Simulation summary

1. yttrium orthovanadate (YVO4) (I41/amd): MACE-MPA-0+D3(BJ) (machine-learned potential) lowest optical phonon frequency at Γ (imaginary shown as negative) 101.9 cm^-1
2. Nb3S5Se (P3m1): r2SCAN+D3(BJ) lowest optical phonon frequency at Γ (imaginary shown as negative) 22.44 cm^-1
3. bismuth niobate (BiNbO4) (C2/c), (001) in-plane biaxial strain of -1%: MACE-MPA-0 (machine-learned potential) lowest optical phonon frequency at Γ (imaginary shown as negative) 74.83 cm^-1
4. Pb2Sn2Se2STe (Cm), (001) in-plane biaxial strain of +1%: PBEsol (remark: doubtful: differences from other cells or methods may come from unequal k-meshes, smearings or other settings) lowest optical phonon frequency at Γ (imaginary shown as negative) -35.86 cm^-1
5. ZnGa2SiN4 (I-42m), fixed ZnGa2GeN4 cell: r2SCAN lowest optical phonon frequency at Γ (imaginary shown as negative) 180.9 cm^-1, one-third of the trace of the high-frequency dielectric tensor 5.294, isotropically averaged refractive index n(λ → ∞) 2.301, birefringence (ne − no) -0.006
6. SnZr2Se3Te3 (Cm): r2SCAN+rVV10 lowest optical phonon frequency at Γ (imaginary shown as negative) 38.69 cm^-1
7. InAlP2 (P-4m2): LDA lowest optical phonon frequency at Γ (imaginary shown as negative) 60.26 cm^-1
8. ZrRhNiCu (Pmmm), uniaxial [001] strain of +4.5%: HSE06 lowest optical phonon frequency at Γ (imaginary shown as negative) 129.9 cm^-1